GaSiTe3 in #12; r2SCAN+rVV10; cell volume: 587.5 Å³; number of atoms in the cell: 20; volume per atom: 29.37 Å³
Pb3Ge5 in #25; PET-OMat-S (machine-learned potential); unit cell volume (Z = 1): 246.1 Å³
K2TlAsS3 in P213; DFT (PBEsol); cell volume V (Z = 4): 798.6 Å³
AgCdInSe3 in #8; r2SCAN meta-GGA; unit-cell volume (12 atoms): 340.6 Å³; volume per atom: 28.38 Å³
Li2RaTiSe4 in I-42m; sX-LDA; unit cell volume (16 atoms): 407.3 Å³
ScAgZrS4 in Imma; PET-OMAD-S (machine-learned potential); unit-cell volume: 594.9 Å³; number of atoms in the cell: 28
CaSe in P63/mmc; MACE-MPA-0 (machine-learned potential); volume of the conventional unit cell (Z = 2): 129.1 Å³
CuInSe2 (copper indium selenide) in #10; r2SCAN+rVV10; unit cell volume: 575.5 Å³; number of formula units Z: 6
Ag2VI3O11 in Pbca; HSE06 hybrid DFT; volume of the conventional unit cell: 2041 Å³; number of atoms in the cell: 136; volume per atom: 15.01 Å³
BaTaP2 in R-3m; r2SCAN+SOC; unit cell volume (hexagonal axes, 12 atoms): 268.7 Å³; volume per atom: 22.39 Å³
MoSi2-type OsAl2; OFR2; volume of the unit cell (Z = 2): 82.38 Å³
FePt4Ni4 in #139; EAM (force field); cell volume (18 atoms): 223.2 Å³